Within r²SCAN+rVV10, V(110) on ZrO2(111) (baddeleyite structure) is found to have an interface distance d<sub>int</sub> of 1.33 Å.
WSe<sub>2</sub> monolayer/NbN(100) was studied in r²SCAN+rVV10, where its vertical distance between the monolayer and the surface equals 2.964 Å, its contact work function equals 3.120 eV and its E<sub>vac</sub>(with sheet) − E<sub>vac</sub>(without sheet) equals 0.722 eV.